First-principles data

Formula	Space group	System	Theory	Remark	Magnetization M [μB per atom]
Cl6 Fe1 K1 Lu1	P312, #149	-	DFT-HSE06	-	0.44
Br2 H4 O2 V1	C2/m, #12	-	DFT-HSE06	not the ground state	0.33
Ca2 Li3 Nb1 P4	P-3m1, #164	-	DFT-r2SCAN	-	0.00
Co1 La1 Sm2	Pnma, #62	-	DFT-r2SCAN	4f moments left out	0.07
manganese titanate	R3c, #161	-	DFT-r2SCAN	-	0.00
Ag4 Ca1 Y3	P4/mmm, #123	-	r²SCAN+rVV10	-	0.00
LBO (lithium triborate)	-	-	DFT-r2SCAN	-	0.00
Ca6 O4 S4 V1	I4/mmm, #139	-	SCAN+rVV10	-	0.07
C1 Fe2 Ta4	Fd-3m, #227	-	DFT-r2SCAN	-	0.00
Bi4 S9 Sb2	C2/c, #15	-	r²SCAN+rVV10	-	0.00
Cs2CeNi3S6	Fmmm	-	r²SCAN+rVV10	-	0.00
Sr3Rh2	Cmmm	-	DFT-r2SCAN	-	0.12
Y2Co3Ru	R-3m	-	DFT-r2SCAN	-	0.74
Fe6 Ti2 W5	R-3m, #166	-	DFT-r2SCAN	-	0.00
Mo2ReAl	Fm-3m	-	DFT-r2SCAN	-	0.00
Ni3 Pt2	I4/mmm, #139	-	DFT-r2SCAN	-	0.59
ordered In0.25Ga0.75	Pm-3m, #221	-	rev-vdW-DF2	-	0.00
Bi2 O1 S2	P4/nmm, #129	-	rev-vdW-DF2	-	0.00
HfFeIr6	Fm-3m	on the lattice of HfTaIr6	DFT-PBEsol	-	0.35
Br7 Ce2 Cs1	Pnma, #62	-	r²SCAN+U	-	0.20
AcFeO3	Imma	-	DFT-r2SCAN	-	0.00
Au1 Pd1	R-3m, #166	-	DFT-r2SCAN	-	0.00
HfIr	Cmcm	-	DFT-r2SCAN	-	0.00
cadmium fluoride	P42/mnm, #136	-	DFT-r2SCAN	-	0.00
Zr4Co2In3Ga2	P2/m	-	DFT-r2SCAN	-	0.00
Mn1 Nb1 O8 Sn2	Cmmm, #65	-	r²SCAN+U	-	0.00
F5 Ga1 Ni1	Immm, #71	-	HLE17	-	0.29
Sb2TeSe2	R-3m	-	r²SCAN+rVV10	-	0.00
Al1 Sc1 Y2	P4mm, #99	-	DFT-r2SCAN	-	0.00
Fe1 Ni1 Pt2	P4/mmm, #123	+0.75% biaxial strain in the (001) plane	r²SCAN+SOC	-	1.27
Fe3 Ga1 Ge2	P6/mmm, #191	-	DFT-r2SCAN	-	0.00
Ti2Fe2RuIrAl2	P-4m2	-	DFT-r2SCAN	-	0.08